DFT results

NbBr2Cl2 (Immm) / r2SCAN+rVV10 shifted to the HSE06 gap / calculated absorption edge offset above Eg 0.51 eV / direct absorption onset at α = 10 μm⁻¹ 3.39 eV / coefficient of direct absorption for 589 nm light 0.56 per μm / ideal solar cell efficiency for a 0.5 μm thick absorber with direct absorption only 11.6 %
Tl3Sc3PaS8 (R-3m) / r2SCAN+rVV10 shifted to the HSE06 gap / calculated absorption edge offset above Eg 0.08 eV / direct absorption onset at α = 10 μm⁻¹ 3.40 eV / coefficient of direct absorption for 589 nm light 0.99 per μm / ideal solar cell efficiency for a 0.5 μm thick absorber with direct absorption only 24.9 %
SiBrCl (Cc) / r2SCAN+rVV10 shifted to the HSE06 gap / calculated absorption edge offset above Eg 0.00 eV / direct absorption onset at α = 10 μm⁻¹ 2.87 eV / coefficient of direct absorption for 589 nm light 0.00 per μm / ideal solar cell efficiency for a 0.5 μm thick absorber with direct absorption only 8.4 %
BaZnSn2S6 (C2/c) / r2SCAN+rVV10 shifted to the HSE06 gap / calculated absorption edge offset above Eg 0.25 eV / direct absorption onset at α = 10 μm⁻¹ 3.00 eV / coefficient of direct absorption for 589 nm light 0.00 per μm / ideal solar cell efficiency for a 0.5 μm thick absorber with direct absorption only 12.2 %
C32H34N4O2 (P-1) / r2SCAN+rVV10 shifted to the HSE06 gap / calculated absorption edge offset above Eg 0.04 eV / direct absorption onset at α = 10 μm⁻¹ 2.62 eV / coefficient of direct absorption for 589 nm light 0.00 per μm / ideal solar cell efficiency for a 0.5 μm thick absorber with direct absorption only 9.8 %
Sr2BiI (R-3m) / r2SCAN+rVV10 shifted to the HSE06 gap / calculated absorption edge offset above Eg 0.12 eV / direct absorption onset at α = 10 μm⁻¹ 2.06 eV / coefficient of direct absorption for 589 nm light 11 per μm / ideal solar cell efficiency for a 0.5 μm thick absorber with direct absorption only 27.8 %
CsTlMoCl6 (P312) / r2SCAN+U+rVV10 shifted to the HSE06 gap / calculated absorption edge offset above Eg 0.00 eV / direct absorption onset at α = 10 μm⁻¹ 1.27 eV / coefficient of direct absorption for 589 nm light 1.6 per μm / ideal solar cell efficiency for a 0.5 μm thick absorber with direct absorption only 24.3 %
SrAg2SiSe2S2 (C2) / r2SCAN shifted to the HSE06 gap / calculated absorption edge offset above Eg 1.37 eV / direct absorption onset at α = 10 μm⁻¹ 3.35 eV / coefficient of direct absorption for 589 nm light 0.15 per μm / ideal solar cell efficiency for a 0.5 μm thick absorber with direct absorption only 6.2 %
CrGeMoO6 (P42nm) / r2SCAN+U shifted to the HSE06 gap / calculated absorption edge offset above Eg 0.18 eV / direct absorption onset at α = 10 μm⁻¹ 3.08 eV / coefficient of direct absorption for 589 nm light 0.00 per μm / ideal solar cell efficiency for a 0.5 μm thick absorber with direct absorption only 13.3 %
Cs3Ba2USe6 (C2/m) / r2SCAN+rVV10 shifted to the HSE06 gap / calculated absorption edge offset above Eg 0.23 eV / direct absorption onset at α = 10 μm⁻¹ 2.93 eV / coefficient of direct absorption for 589 nm light 0.00 per μm / ideal solar cell efficiency for a 0.5 μm thick absorber with direct absorption only 11.7 %
Ba2Pb3O8 (C2/m) / r2SCAN shifted to the HSE06 gap / calculated absorption edge offset above Eg 0.41 eV / direct absorption onset at α = 10 μm⁻¹ 3.45 eV / coefficient of direct absorption for 589 nm light 0.00 per μm / ideal solar cell efficiency for a 0.5 μm thick absorber with direct absorption only 5.3 %
Gd2UN4 (Pbam) / r2SCAN shifted to the HSE06 gap / calculated absorption edge offset above Eg 0.43 eV / direct absorption onset at α = 10 μm⁻¹ 3.08 eV / coefficient of direct absorption for 589 nm light 0.00 per μm / ideal solar cell efficiency for a 0.5 μm thick absorber with direct absorption only 5.9 %
Ga2CrPuO8 (Cmmm) / r2SCAN shifted to the HSE06 gap / calculated absorption edge offset above Eg 0.56 eV / direct absorption onset at α = 10 μm⁻¹ 2.97 eV / coefficient of direct absorption for 589 nm light 0.00 per μm / ideal solar cell efficiency for a 0.5 μm thick absorber with direct absorption only 11.8 %
PrNdCl3 (C2/m) / r2SCAN+rVV10 shifted to the HSE06 gap (remark: 4f levels left out) / calculated absorption edge offset above Eg 0.07 eV / direct absorption onset at α = 10 μm⁻¹ 1.39 eV / coefficient of direct absorption for 589 nm light 22 per μm / ideal solar cell efficiency for a 0.5 μm thick absorber with direct absorption only 29.7 %
BaTb2Te4 (Pnma) / r2SCAN+rVV10 shifted to the HSE06 gap (remark: 4f levels left out) / calculated absorption edge offset above Eg 0.74 eV / direct absorption onset at α = 10 μm⁻¹ 2.66 eV / coefficient of direct absorption for 589 nm light 1.1 per μm / ideal solar cell efficiency for a 0.5 μm thick absorber with direct absorption only 14.7 %
RbYCuBr6 (P1) / r2SCAN+rVV10 shifted to the HSE06 gap / calculated absorption edge offset above Eg 0.10 eV / direct absorption onset at α = 10 μm⁻¹ 2.56 eV / coefficient of direct absorption for 589 nm light 0.00 per μm / ideal solar cell efficiency for a 0.5 μm thick absorber with direct absorption only 15.5 %
Tl4ThTe4 (C2/m) / r2SCAN+rVV10 shifted to the HSE06 gap / calculated absorption edge offset above Eg 0.30 eV / direct absorption onset at α = 10 μm⁻¹ 2.31 eV / coefficient of direct absorption for 589 nm light 3.5 per μm / ideal solar cell efficiency for a 0.5 μm thick absorber with direct absorption only 23.8 %
Cs5SbO (Immm) / r2SCAN+rVV10 shifted to the HSE06 gap / calculated absorption edge offset above Eg 0.38 eV / direct absorption onset at α = 10 μm⁻¹ 1.93 eV / coefficient of direct absorption for 589 nm light 17 per μm / ideal solar cell efficiency for a 0.5 μm thick absorber with direct absorption only 23.8 %
CdMnH2Cl8 (C2/m) / r2SCAN+U+rVV10 shifted to the HSE06 gap / calculated absorption edge offset above Eg 0.29 eV / direct absorption onset at α = 10 μm⁻¹ 2.67 eV / coefficient of direct absorption for 589 nm light 0.76 per μm / ideal solar cell efficiency for a 0.5 μm thick absorber with direct absorption only 17.8 %
YbAlPO (Pmc21) / r2SCAN shifted to the HSE06 gap / calculated absorption edge offset above Eg 0.09 eV / direct absorption onset at α = 10 μm⁻¹ 1.64 eV / coefficient of direct absorption for 589 nm light 30 per μm / ideal solar cell efficiency for a 0.5 μm thick absorber with direct absorption only 28.5 %
K4RhSbCl12 (P4/mmm) / r2SCAN+rVV10 shifted to the HSE06 gap / calculated absorption edge offset above Eg 0.29 eV / coefficient of direct absorption for 589 nm light 6.2 per μm / ideal solar cell efficiency for a 0.5 μm thick absorber with direct absorption only 17.7 %
Na4U3NpN8 (R-3m) / r2SCAN shifted to the HSE06 gap / calculated absorption edge offset above Eg 0.04 eV / direct absorption onset at α = 10 μm⁻¹ 2.39 eV / coefficient of direct absorption for 589 nm light 0.57 per μm / ideal solar cell efficiency for a 0.5 μm thick absorber with direct absorption only 19.8 %
Zr2Ni2AlBi (I-42d) / r2SCAN shifted to the HSE06 gap with spin–orbit coupling / calculated absorption edge offset above Eg 0.13 eV / direct absorption onset at α = 10 μm⁻¹ 1.25 eV / coefficient of direct absorption for 589 nm light 46 per μm / ideal solar cell efficiency for a 0.5 μm thick absorber with direct absorption only 20.1 %
Cs2YbBr4 (I4/mmm) / r2SCAN shifted to the HSE06 gap with spin–orbit coupling / calculated absorption edge offset above Eg 0.26 eV / direct absorption onset at α = 10 μm⁻¹ 3.58 eV / coefficient of direct absorption for 589 nm light 0.00 per μm / ideal solar cell efficiency for a 0.5 μm thick absorber with direct absorption only 11.0 %
AgMnZrS4 (Imma) / r2SCAN shifted to the HSE06 gap / calculated absorption edge offset above Eg 0.32 eV / direct absorption onset at α = 10 μm⁻¹ 1.05 eV / coefficient of direct absorption for 589 nm light 16 per μm / ideal solar cell efficiency for a 0.5 μm thick absorber with direct absorption only 16.1 %
Rb3MnCl7 (P4/mbm) / r2SCAN+U+rVV10 shifted to the HSE06 gap / calculated absorption edge offset above Eg 0.05 eV / direct absorption onset at α = 10 μm⁻¹ 2.65 eV / coefficient of direct absorption for 589 nm light 3.7 per μm / ideal solar cell efficiency for a 0.5 μm thick absorber with direct absorption only 23.4 %
NiMn2O4 (P1) / r2SCAN+U shifted to the HSE06 gap / calculated absorption edge offset above Eg 0.30 eV / direct absorption onset at α = 10 μm⁻¹ 2.53 eV / coefficient of direct absorption for 589 nm light 6.9 per μm / ideal solar cell efficiency for a 0.5 μm thick absorber with direct absorption only 21.5 %
BaZrN2 (P4/nmm) / r2SCAN shifted to the HSE06 gap / calculated absorption edge offset above Eg 0.01 eV / direct absorption onset at α = 10 μm⁻¹ 2.97 eV / coefficient of direct absorption for 589 nm light 2.6 per μm / ideal solar cell efficiency for a 0.5 μm thick absorber with direct absorption only 20.8 %
AcWN3 (R3c) / r2SCAN shifted to the HSE06 gap / calculated absorption edge offset above Eg 0.78 eV / direct absorption onset at α = 10 μm⁻¹ 2.84 eV / coefficient of direct absorption for 589 nm light 0.20 per μm / ideal solar cell efficiency for a 0.5 μm thick absorber with direct absorption only 11.6 %
CsReO2Cl4 (P21/c) / r2SCAN shifted to the HSE06 gap / calculated absorption edge offset above Eg 0.01 eV / direct absorption onset at α = 10 μm⁻¹ 2.77 eV / coefficient of direct absorption for 589 nm light 0.00 per μm / ideal solar cell efficiency for a 0.5 μm thick absorber with direct absorption only 9.4 %
Ag2MgSiTe4 (I-42m) / r2SCAN+rVV10 shifted to the HSE06 gap / calculated absorption edge offset above Eg 0.08 eV / direct absorption onset at α = 10 μm⁻¹ 2.26 eV / coefficient of direct absorption for 589 nm light 9.5 per μm / ideal solar cell efficiency for a 0.5 μm thick absorber with direct absorption only 29.4 %
Pb3Mn5V2O16 (P-3m1) / r2SCAN+U shifted to the HSE06 gap / calculated absorption edge offset above Eg 0.31 eV / direct absorption onset at α = 10 μm⁻¹ 2.04 eV / coefficient of direct absorption for 589 nm light 13 per μm / ideal solar cell efficiency for a 0.5 μm thick absorber with direct absorption only 20.7 %